DFT results

Task: estimate the PBEsol result for CdCN2 (space group R-3m).
Answer: mean linear thermal expansion coefficient at 300 K 10.36 10⁻⁶/K, mean Grüneisen parameter at 300 K 1.266, heat capacity at constant pressure at 300 K 70.80 J/(mol K) and entropy at 298.15 K 84.68 J/(mol K)